Computed values

Co1 Mn4 Ta5 (P4/mmm) by DFT (r2SCAN) -> magnitude of the Co spin magnetic moment with spin-orbit coupling 1.62 μ_B
Au2 Mn1 Nb1 (P4/mmm) by DFT (r2SCAN) -> magnitude of the Mn spin magnetic moment with spin-orbit coupling 4.18 μ_B